## CrCuTe4 [P2/m, #10], under biaxial strain of +3% in the (100) plane, other dimensions fixed
DFT (PBEsol) results
remark: without LO-TO splitting
top zone-centre optical mode: 240 cm⁻¹

## V3Mo5 [P4/mmm, #123]
hybrid DFT (HSE06) results
remark: without LO-TO splitting
top zone-centre optical mode: 324 cm⁻¹

## Sr2CuInO3S [P4/nmm], -0.8% biaxial strain in the (001) plane
hybrid DFT (HSE06) results
remark: without LO-TO splitting
top zone-centre optical mode: 672 cm⁻¹

## Bi2MnSe4 [C2/m, #12]
r²SCAN+rVV10 results
remark: without LO-TO splitting
top zone-centre optical mode: 219 cm⁻¹